Simulation summary

Within PBE, HfMoSi (P3m1) is found to have a formation energy of -0.1 eV per atom. KIrF6 (R-3) was studied in r2SCAN, where its formation energy equals -2.1 eV per atom. Ga3PAs2 (Cm) was studied in PBEsol, where its formation energy equals -0.3 eV per atom. Within r²SCAN+rVV10, trigonal Ta2BCl2 (P-3m1) is found to have a formation energy of -1.2 eV per atom. trigonal LaNi4CuH6 (P3m1) was studied in r2SCAN, where its formation energy equals -0.2 eV per atom. NaAcS2 (P63/mmc) was studied in HSEsol, where its formation energy equals -2.0 eV per atom. trigonal Nb3TeCl7 (P3m1) was studied in r²SCAN+rVV10, where its formation energy equals -1.5 eV per atom. Ac3I (P-6m2) was studied in r2SCAN, where its formation energy equals -0.6 eV per atom.